Simulation summary

crystal & space group & functional & result \\
\hline
Rb$_3$ZnMn$_2$F$_9$ & P-3m1, trigonal & r²SCAN+U & principal EFG component V$_{zz}$ at the Zn site 0.126 ×10²¹ V/m²; EFG asymmetry parameter η at the Zn site 0.00; magnitude of C$_Q$(Zn) 0.372 MHz; highest-frequency Zn NQR line 0.112 MHz; principal EFG component V$_{zz}$ at the Mn site -0.074 ×10²¹ V/m²; EFG asymmetry parameter η at the Mn site 0.00 \\
LaRu$_2$As$_2$ & I4/mmm, tetragonal & DFT-r2SCAN & real part of the dielectric function at 633 nm 8.5; optical dielectric constant (imaginary part, 633 nm) 15 \\
C18H28N2Si2 & P-1 & r²SCAN+rVV10 & ΔE(VB1–VB2) 0.43 eV \\
cubic KCl(100)/hexagonal CaAgAs(10-10) junction & - & r²SCAN+rVV10 & work of separation W$_{sep}$ 0.503 J m⁻²; shortest interatomic distance across the interface 2.76 Å; interface dipole Δ -0.984 eV \\